Computed values

compound & symmetry & case & expt. & method & remark & result \\
\hline
SrTa2O6 & C2/m & - & - & HSE06 & - & shortest distance between two atoms 1.812 Å \\
Hg7Cd8PtTe8S8 & P1, triclinic & spin-paired calculation & - & r²SCAN+rVV10 & - & volume 29.1 Å³ per atom \\
TaMo2Cr & F-43m, cubic & - & - & r2SCAN & - & permittivity at 633 nm (ε1) 2.2; permittivity at 633 nm (ε2) 30 \\
Y2Pd3ZnGa4 & P-4m2, tetragonal & - & - & r2SCAN & - & elastic constant (C11) 120 GPa; elastic constant (C12) 101 GPa; elastic constant (C13) 104 GPa; elastic constant (C33) 148 GPa; elastic constant (C44) 39.1 GPa; elastic constant (C66) 29.8 GPa \\
Tl2BaFe3F12 & C2/m & - & - & r²SCAN+U & - & volume 16.1 Å³ per atom \\
Li(O2)4 & R-3m, rhombohedral & - & - & r²SCAN+rVV10 & - & field gradient Vzz (Li) -0.11 ×10²¹ V/m²; field gradient's asymmetry (Li) 0.00; highest NQR line (Li) 0.053 MHz \\
Y3O2 & R-3m, rhombohedral & - & - & OFR2 & - & formation energy -2.34 eV per atom \\
Sr3In4Sn2 & C2/m, monoclinic & - & - & r2SCAN & - & absorption of a small sphere in water (400 to 700 nm) 13 μm²/μm³; absorption of a small sphere in water (700 to 1350 nm) 2.6 μm²/μm³ \\
LiNp2I8 & P-1, triclinic & - & - & r²SCAN+rVV10 & - & cohesive energy 3.32 eV/atom; density 5.32 g/cm³ \\
(01-13)-oriented Ge2Si2BrCl surface & P-3m1, trigonal & - & - & r²SCAN+rVV10 & may be polar & surface energy 0.77 J/m² \\
La2AlCd & P4/mmm & on the lattice of La2InCd & - & HSE06 & - & lowest optical phonon at the zone centre (negative if imaginary) 71.12 cm⁻¹ \\
Cs4ZrO4 & P21/c, monoclinic & evaluated at temperature T = 300 K & - & r²SCAN+rVV10 & - & lattice thermal conductivity (a) 0.55 W/(m K); lattice thermal conductivity (b) 0.56 W/(m K); lattice thermal conductivity (c) 0.65 W/(m K) \\
Rb2FeF5 & Pnma, orthorhombic & evaluated at temperature T = 300 K & - & r²SCAN+U & - & frequency below which heat is carried (50%) 41 cm-1; frequency below which heat is carried (90%) 228 cm-1 \\
CuInSiS4 & I-4, tetragonal & - & - & r2SCAN & - & calculated band gap 1.84 eV \\
SiC & P3m1, trigonal & holes & - & r²SCAN with spin–orbit coupling & - & highest power factor over relaxation time (300 K) 14 ×10¹⁰ W/(m K² s); highest power factor over relaxation time (600 K) 37 ×10¹⁰ W/(m K² s); highest power factor over relaxation time (900 K) 66 ×10¹⁰ W/(m K² s) \\
La2WCrC3 & Cm, monoclinic & - & - & r2SCAN & - & resistivity times mean free path along worst axis 48.1 ×10⁻¹⁶ Ω m² \\
LiCaAlN2 & P21/c, monoclinic & holes & - & HSE06 with spin–orbit coupling & - & Seebeck coefficient at 900 K (doping 1e+18 per cm³) 812 μV/K; Seebeck coefficient at 900 K (doping 1e+19 per cm³) 613 μV/K; Seebeck coefficient at 900 K (doping 1e+20 per cm³) 416 μV/K; Seebeck coefficient at 900 K (doping 1e+21 per cm³) 223 μV/K \\
CuGa2AsSe2 & I-4m2, tetragonal & - & - & r2SCAN & - & field gradient Vzz (Cu) -1.37 ×10²¹ V/m²; field gradient's asymmetry (Cu) 0.00; quadrupole coupling size (Cu) 7.28 MHz; highest NQR line (Cu) 3.64 MHz; field gradient Vzz (Ga) -3.03 ×10²¹ V/m²; field gradient's asymmetry (Ga) 0.63 \\
glassy Ge31Sb16Se53 (at.%) & - & - & - & r²SCAN+rVV10 & a learned potential made the glass & density 4.92 g/cm³ \\
PrAuSb2 & P4/nmm, tetragonal & - & - & r²SCAN+rVV10 & - & plasma frequency 4.74 eV; rms Fermi velocity 8.75 ×10⁵ m/s; resistivity times mean free path 22.1 ×10⁻¹⁶ Ω m²; lowest plasma frequency 2.11 eV; highest plasma frequency 5.61 eV; resistivity times mean free path along best axis 16.5 ×10⁻¹⁶ Ω m² \\
Ba4CoCuSi6 & Fmm2 & - & - & HSE06 & - & magnetic moment 0.17 μB per atom \\
GeSbTe & P-3m1, trigonal & - & - & r²SCAN+rVV10 & - & shear modulus 22 GPa; Young's modulus 54 GPa \\
Fddd TiGe2(111) on I4/m Ga2Te5(101) & - & - & - & r²SCAN+rVV10 with HSE06 band edges & this method failed a lab check: a barrier's change between two metals on one substrate & electron barrier 0.66 eV; hole barrier 0.83 eV \\
zincblende CdS & - & +1% uniaxial strain parallel to [110] & unstrained CdS (phase not stated): hole mass = 0.8 m_e (weighted average) & mBJ & - & hole mass (harmonic mean over directions) 0.541 m_e \\